Simulation summary

Calculations on CoMnO4 in Pmc21 with r2SCAN+U+rVV10 yield a cell volume V of 122.0 Å³ and a number of formula units Z of 2.
Calculations on Cr$_5$Si$_2$V in P$\bar{4}$m2, No. 115 with SevenNet-0 (machine-learned potential) yield a cell volume V of 93.84 Å³ and a number of formula units Z of 1.
With DFT (r2SCAN), we obtain for F$_3$In$_2$O$_3$TlW in R3, No. 146 a cell volume V (hexagonal axes, Z = 3) of 533.5 Å³.
Calculations on CuNi$_4$Ta in F$\bar{4}$3m, No. 216 with DFT (r2SCAN) yield a cell volume V of 281.3 Å³, a number of formula units Z of 4 and a volume per atom of 11.72 Å³.
Calculations on WC-type NNb with DFT (PBE) yield a cell volume V (Z = 1) of 21.73 Å³.
With DFT (r2SCAN), we obtain for Ge$_2$S$_5$Sb$_2$ in Cm, No. 8 a cell volume V (Z = 2) of 447.3 Å³.
With SevenNet-0 (machine-learned potential), we obtain for polar orthorhombic O$_2$Zr a cell volume V (12 atoms) of 141.4 Å³.
Calculations on Pt3GeSi in Cmcm with DFT (r2SCAN) yield a cell volume V of 310.3 Å³ and a number of atoms in the cell of 20.